{"formula": "CoNi5", "sg": "P4/mmm", "xc": "DFT-r2SCAN", "interband imaginary permittivity ε″ at 0.5 eV": 64, "interband imaginary permittivity ε″ at 0.75 eV": 34, "interband imaginary permittivity ε″ at 1 eV": 26, "interband imaginary permittivity ε″ at 1.25 eV": 30, "interband imaginary permittivity ε″ at 1.5 eV": 27, "interband imaginary permittivity ε″ at 2 eV": 23}
{"formula": "Hf3Zr2S5Se5", "sg": "Cm", "case": "ultrathin sheet, 2 ML", "xc": "PET-OMAD-S+D3(BJ) (machine-learned potential)", "energy of cleavage [J m-2]": 0.73}
{"formula": "RbLiI2Br6", "sg": "P1", "xc": "r²SCAN+rVV10", "average volume of rubidium atoms by Bader partitioning [Å3]": 28.2, "average volume of lithium atoms by Bader partitioning [Å3]": 4.2, "average volume of iodine atoms by Bader partitioning [Å3]": 35.7, "average volume of bromine atoms by Bader partitioning [Å3]": 39.5}
{"formula": "SrAgScSe3", "sg": "P21/m", "xc": "DFT-r2SCAN", "elastic modulus c46 [GPa]": 0.8}
{"formula": "C4H4Li2O6", "sg": "P21/c", "xc": "r²SCAN+rVV10", "elastic modulus c44 [GPa]": 26.3, "elastic modulus c55 [GPa]": 28.8, "elastic modulus c66 [GPa]": 18.5, "elastic modulus c15 [GPa]": 17.0, "elastic modulus c25 [GPa]": -0.7, "elastic modulus c35 [GPa]": 8.9}
{"formula": "NaNi2Pt4Au3", "sg": "R-3m", "xc": "DFT-r2SCAN", "density [g/cm3]": 16.25, "energy above the convex hull of competing phases [meV/atom]": 68, "cohesive energy per atom [eV/atom]": 4.46, "total DOS at the Fermi energy [per eV per atom]": 0.48}
{"formula": "KYb(CO3)2", "sg": "C2/c", "xc": "DFT-r2SCAN", "B/G": 2.32, "longitudinal sound velocity [km s⁻¹]": 4.80, "shear sound velocity [km s⁻¹]": 2.51, "Debye-averaged speed of sound [km s⁻¹]": 2.81, "θ_Debye [K]": 359, "minimum lattice thermal conductivity [W/(m·K)]": 1.0}
{"formula": "Ca2Pt2InGe3", "sg": "Cm", "xc": "DFT-r2SCAN", "average volume of calcium atoms by Bader partitioning [Å3]": 13.4, "average volume of platinum atoms by Bader partitioning [Å3]": 24.8, "average volume of indium atoms by Bader partitioning [Å3]": 22.6, "average volume of germanium atoms by Bader partitioning [Å3]": 20.2}